DFT results

With r²SCAN, we obtain for LuAu2 [I4/mmm] a shear modulus of 47.7 GPa, a Young's modulus of 126 GPa, a Poisson ratio of 0.33, a density of 15.9 g/cm³, a hydrostatic bulk modulus of 119 GPa and a universal anisotropy index of 0.93.
With r²SCAN, we obtain for ZrNbN [P4/nmm] a shear modulus of 74 GPa and a Young's modulus of 199 GPa.